With mTASK, we obtain for YFeB2O6 [R-3] (remark: not the ground state) a net magnetic moment of 5.0 μB per formula unit.

Calculations on B7AsP6 [R3m, #160] with r2SCAN meta-GGA yield a total magnetic moment of 0.00 μB/formula unit.

With r²SCAN+rVV10, we obtain for Ga2TiS5 [P2_1/m, #11] a total magnetic moment per formula unit of 0.00 μB.

Calculations on PdTe5 [P-3m1, #164] with DFT (PBEsol) yield a net magnetic moment of 0.00 μB per formula unit.

Calculations on Ni12Ga3Sn [P4/mmm] with r2SCAN meta-GGA (remark: the magnetic order is undecided) yield a total magnetic moment of 3.17 μB/formula unit.

Calculations on Cr2Se3 [R-3] with r2SCAN meta-GGA yield a net moment per formula unit of 0.00 μB.

Calculations on LiYCo2Ni2 [Imm2] with r2SCAN meta-GGA yield a net magnetic moment of 3.63 μB per formula unit.

Calculations on Ti3Cu4 [I4/mmm] with DFT (PBEsol) (remark: the magnetic order is undecided) yield a net magnetic moment of 0.00 μB per formula unit.

Calculations on Nb6Zn7 [R-3m] with r2SCAN meta-GGA yield a net moment per formula unit of 0.00 μB.

Calculations on CaFe2B2 [I4/mmm, #139] with DFT (PBE) yield a total magnetic moment per formula unit of 1.69 μB.

Calculations on Tl2P2S6 [Immm, #71] with r²SCAN+rVV10 yield a total spin moment per formula unit of 0.00 μB.

Calculations on LuCr2Fe2Ge2 [Pnnm, #58] with DFT (PBE) yield a total spin moment per formula unit of 0.00 μB.

Calculations on NaTlFe2Te4 [C2, #5] with HSE06 hybrid DFT yield a total spin moment per formula unit of 0.00 μB.

Calculations on Ba2Gd(BO3)2Cl [P21/m] with r2SCAN meta-GGA yield a total magnetic moment of 0.00 μB/formula unit.

Calculations on Sr2FeRuO6 [Fm-3m, #225] with r²SCAN+U yield a magnetic moment of 0.00 μB/formula unit.

Calculations on Y2MgOs [Fm-3m] with r²SCAN+rVV10 yield a total magnetic moment per formula unit of 0.00 μB.